{"compound": "cubic lithium oxide", "space_group": "Fm3̄m, cubic", "method": "PBE", "unit cell volume [Å³]": 98.76, "number of formula units Z": 4, "volume per atom [Å³]": 8.230}
{"compound": "hexagonal TaCuNi", "space_group": "P6₃/mmc, hexagonal", "method": "HISS", "unit cell volume (Z = 2) [Å³]": 79.79, "volume per atom [Å³]": 13.30}